Formula  Space group  Theory  Result
BaSr3Bi2S  I4mm  LDA  conventional cell volume 512.2 Å³; number of atoms in the cell 14
Ni2O3  Ia-3  r2SCAN+U  conventional cell volume 756.0 Å³; number of formula units Z 16
CdAs2  I4122  r²SCAN  conventional cell volume 305.3 Å³; number of formula units Z 4
epsilon-FeSi  -  r²SCAN  conventional cell volume (8 atoms) 85.45 Å³
K2Ni(CO3)2  R-3m  r2SCAN+rVV10  conventional cell volume (hexagonal axes) 381.2 Å³; number of atoms in the cell 33
SnBi2HfO6  R3  MACE-MPA-0 (machine-learned potential)  conventional cell volume (hexagonal axes, Z = 3) 480.3 Å³
Hf3Se  Cmcm  HSE06  conventional cell volume 321.4 Å³; number of atoms in the cell 16
Zn2InTaO6  R3  r²SCAN  conventional cell volume (hexagonal axes) 341.7 Å³; number of atoms in the cell 30; volume per atom 11.39 Å³
MgCdSTe  P3m1  HSE06  conventional cell volume 116.5 Å³; number of formula units Z 1; volume per atom 29.13 Å³
CaMoO4  Pbcn  r²SCAN  conventional cell volume 322.8 Å³; number of atoms in the cell 24; volume per atom 13.45 Å³
NbSe2Br2  C2/m  r2SCAN+D3(BJ)  conventional cell volume 514.5 Å³; number of atoms in the cell 20
L1₁-ordered PtCu  -  PBE  conventional cell volume (hexagonal axes, 6 atoms) 83.75 Å³; volume per atom 13.96 Å³